DFT results

Task: estimate the B3LYP result for tetragonal AlBP2 (P-4m2, #115) ((001) in-plane biaxial strain of +0.5%).
Answer: calculated bandgap energy 2.16 eV

Q: What does r2SCAN+U give for La2Cu2O5 (Cc)?
A: The calculated bandgap energy is 0.91 eV.

Task: estimate the PBE0-1/3 result for cubic CsNa2Bi (Fm-3m, #225).
Answer: calculated bandgap energy 1.51 eV

Q: What does DFT-r2SCAN give for hexagonal ZrCu5 (P6/mmm, #191)?
A: The calculated bandgap energy is 0.00 eV.

Q: What does DFT-r2SCAN give for triclinic LaAlO3 (P-1, #2)?
A: The calculated bandgap energy is 5.21 eV.
When LaAlO3 (perovskite) is measured, the band gap is 5.6 eV (d-state bandgap).

Q: What does DFT-PBEsol give for tetragonal CdZnTe2 (P-4m2, #115) (uniaxial strain ε = +1% along [110])?
A: The calculated bandgap energy is 0.80 eV.

Task: estimate the WC result for TiVN (P3m1).
Answer: calculated bandgap energy 0.00 eV

Task: estimate the DD-RSH-CAM result for monoclinic C7H10O5 (P21, #4) (at 0.5 GPa).
Answer: calculated bandgap energy 9.55 eV

Q: What does HSEsol give for tetragonal zircon BiVO4?
A: The calculated bandgap energy is 3.80 eV.

Task: estimate the DFT-HSE06 result for trigonal Sr3Mn2WO9 (P-3m1, #164).
Answer: calculated bandgap energy 0.00 eV

Task: estimate the DFT-HSE06 result for trigonal Mo3Te4Se2 (P3m1, #156).
Answer: calculated bandgap energy 0.61 eV

Q: What does DFT-HSE06 give for cubic MgTiPtCu (F-43m, #216) (in the MgTiPtPd lattice)?
A: The calculated bandgap energy is 0.00 eV.